| Crystal | Space group | Theory | Result |
|---|---|---|---|
| SrPt2Zn2 | P4/nmm | r2SCAN | interband imaginary permittivity ε″ at 3 eV 10; interband imaginary permittivity ε″ at 5 eV 4.6 |
| Mo2GaC MAX phase | - | r2SCAN | interband imaginary permittivity ε″ at 3 eV 20; interband imaginary permittivity ε″ at 5 eV 8.3 |
| Sc6GeSe2S3 | C2/m | r2SCAN | interband imaginary permittivity ε″ at 0.5 eV 51; interband imaginary permittivity ε″ at 0.75 eV 22; interband imaginary permittivity ε″ at 1 eV 8.1; interband imaginary permittivity ε″ at 1.25 eV 4.8; interband imaginary permittivity ε″ at 1.5 eV 4.0; interband imaginary permittivity ε″ at 2 eV 6.2 |
| V4MoMn5 | P4/mmm | r2SCAN | interband imaginary permittivity ε″ at 3 eV 25; interband imaginary permittivity ε″ at 5 eV 11 |
| CoNi6Cu2 | P-6m2 | r2SCAN | interband imaginary permittivity ε″ at 0.5 eV 75; interband imaginary permittivity ε″ at 0.75 eV 47; interband imaginary permittivity ε″ at 1 eV 34; interband imaginary permittivity ε″ at 1.25 eV 31; interband imaginary permittivity ε″ at 1.5 eV 29; interband imaginary permittivity ε″ at 2 eV 21 |
| ZrNb2Ru3 | Cmmm | r2SCAN | interband imaginary permittivity ε″ at 3 eV 27; interband imaginary permittivity ε″ at 5 eV 17 |
| Ag3As | I4/mmm | r2SCAN | interband imaginary permittivity ε″ at 0.5 eV 45; interband imaginary permittivity ε″ at 0.75 eV 49; interband imaginary permittivity ε″ at 1 eV 32; interband imaginary permittivity ε″ at 1.25 eV 26; interband imaginary permittivity ε″ at 1.5 eV 22; interband imaginary permittivity ε″ at 2 eV 17 |
| Ba2Rh3PdSn4 | P-4m2 | r2SCAN | interband imaginary permittivity ε″ at 0.5 eV 70; interband imaginary permittivity ε″ at 0.75 eV 52; interband imaginary permittivity ε″ at 1 eV 32; interband imaginary permittivity ε″ at 1.25 eV 22; interband imaginary permittivity ε″ at 1.5 eV 15; interband imaginary permittivity ε″ at 2 eV 10 |
| YMnAl5 | P4/mmm | r2SCAN | interband imaginary permittivity ε″ at 0.5 eV 46; interband imaginary permittivity ε″ at 0.75 eV 53; interband imaginary permittivity ε″ at 1 eV 39; interband imaginary permittivity ε″ at 1.25 eV 32; interband imaginary permittivity ε″ at 1.5 eV 29; interband imaginary permittivity ε″ at 2 eV 22 |
| TaRhGe | Pnma | r2SCAN | interband imaginary permittivity ε″ at 3 eV 18; interband imaginary permittivity ε″ at 5 eV 9.9 |
| Ca2Ir2Si2B | C2/m | r2SCAN | interband imaginary permittivity ε″ at 0.5 eV 21; interband imaginary permittivity ε″ at 0.75 eV 23; interband imaginary permittivity ε″ at 1 eV 22; interband imaginary permittivity ε″ at 1.25 eV 16; interband imaginary permittivity ε″ at 1.5 eV 15; interband imaginary permittivity ε″ at 2 eV 11 |
| Y2Ir2Al3 | C2/m | r2SCAN | interband imaginary permittivity ε″ at 3 eV 12; interband imaginary permittivity ε″ at 5 eV 7.5 |
| BaPd4Sn2 | I4/mcm | r2SCAN | interband imaginary permittivity ε″ at 3 eV 8.8; interband imaginary permittivity ε″ at 5 eV 5.3 |
| LaNiPt2Al4 | R-3m | r2SCAN | interband imaginary permittivity ε″ at 0.5 eV 77; interband imaginary permittivity ε″ at 0.75 eV 34; interband imaginary permittivity ε″ at 1 eV 26; interband imaginary permittivity ε″ at 1.25 eV 21; interband imaginary permittivity ε″ at 1.5 eV 15; interband imaginary permittivity ε″ at 2 eV 11 |
| TiTe3 | Cmcm | r2SCAN+rVV10 | interband imaginary permittivity ε″ at 3 eV 17; interband imaginary permittivity ε″ at 5 eV 5.0 |
| ScMg2Zn | Cmcm | r2SCAN | interband imaginary permittivity ε″ at 3 eV 11; interband imaginary permittivity ε″ at 5 eV 6.6 |